Calculated properties

Crystal & Symmetry & Functional & Elastic constant (C44) [GPa] & Elastic constant (C55) [GPa] & Elastic constant (C66) [GPa] & Elastic constant (C15) [GPa] & Elastic constant (C25) [GPa] & Elastic constant (C35) [GPa] \\
\hline
MgAg4Zn2Ga2 & C2/m & r²SCAN & 25.7 & 24.3 & 35.9 & -0.7 & -3.6 & -3.6 \\